Q: What does r2SCAN give for rhombohedral NaEuS2 (R-3m, #166)?
A: The bulk modulus is 42 GPa.